Calculated properties

P6/mmm ScB2(0001) on P63/mmc Hf(0001) was studied in r2SCAN+rVV10, where its W_sep equals 8.32 J m-2, its minimum atom–atom distance between film and substrate equals 2.51 Å and its contact potential difference Φ(film) − Φ(substrate) equals 1.01 eV.

Within r2SCAN+rVV10, Ta (100) on SrP (10-10) (remark: this method failed a lab check: work of separation) is found to have a W_sep of 2.25 J m-2.

LaInO3 (110) on SrZnO2 (001) was studied in r2SCAN+rVV10, where its W_sep equals 1.68 J m-2, its minimum atom–atom distance between film and substrate equals 2.15 Å and its dipole potential step across the interface equals 0.20 eV.

Within r2SCAN+rVV10, InSb (110) on CaSc2O4 (001) is found to have a W_sep of 0.660 J m-2, a minimum atom–atom distance between film and substrate of 2.16 Å and a dipole potential step across the interface of 0.610 eV.

Within r2SCAN+rVV10, Ni3N (0001) on Sb2Se3 (100) (remark: this method failed a lab check: work of separation) is found to have a W_sep of 2.10 J m-2.

a film of Re (0001) on Nb2C (01−12) (anti-CdI2 structure) was studied in r2SCAN+rVV10, where its W_sep equals 4.06 J m-2, its work of adhesion (limited to the metal's work of cohesion) equals 4.06 J m-2, its contact angle equals 74.5 ° and its interface distance d_int equals 2.01 Å.

Nb3Sn (111) on Cu (111) was studied in r2SCAN+rVV10, where its W_sep equals 3.18 J m-2, its minimum atom–atom distance between film and substrate equals 2.47 Å and its contact potential difference Φ(film) − Φ(substrate) equals -1.15 eV.

Within r2SCAN+rVV10, orthorhombic SrZrO3 (001) on CuInSe2 (110) is found to have a W_sep of 1.03 J m-2, a minimum atom–atom distance between film and substrate of 1.94 Å and a dipole potential step across the interface of -1.04 eV.

YMg (100) on AgLaOS (102) was studied in r2SCAN+rVV10 (remark: this method failed a lab check: work of separation), where its W_sep equals 2.41 J m-2.

Within r2SCAN+rVV10, WN (0001) on Fe2B (101) is found to have a W_sep of 5.97 J m-2, a minimum atom–atom distance between film and substrate of 2.24 Å and a contact potential difference Φ(film) − Φ(substrate) of 1.04 eV.

RbSmSe2 (10-14) on InGaAs2 (100) [zincblende (110)] was studied in r2SCAN+rVV10, where its W_sep equals 0.59 J m-2, its minimum atom–atom distance between film and substrate equals 2.73 Å and its dipole potential step across the interface equals -1.19 eV.

Ti3Al (0001) on Bi2Te3 (0001) was studied in r2SCAN+rVV10 (remark: this method failed a lab check: work of separation), where its W_sep equals 2.10 J m-2.

AgMg(110) on Mo5Si3(101) (W5Si3 structure) was studied in r2SCAN+rVV10, where its W_sep equals 2.49 J m-2, its work of adhesion (limited to the metal's work of cohesion) equals 2.18 J m-2, its contact angle equals 0 ° and its interface distance d_int equals 1.90 Å.

Within r2SCAN+rVV10, P42/n Zr3Ge(100) on P-6m2 WC(10-10) is found to have a W_sep of 4.35 J m-2, a minimum atom–atom distance between film and substrate of 2.07 Å and a contact potential difference Φ(film) − Φ(substrate) of -1.92 eV.

Within r2SCAN+rVV10, Fm-3m Cu(111) on R-3m Bi(0001) is found to have a W_sep of 1.22 J m-2, a minimum atom–atom distance between film and substrate of 2.62 Å and a contact potential difference Φ(film) − Φ(substrate) of 0.841 eV.

Within r2SCAN+rVV10, LuRh2 (110) on FeP2 (010) (remark: this method failed a lab check: work of separation) is found to have a W_sep of 3.36 J m-2.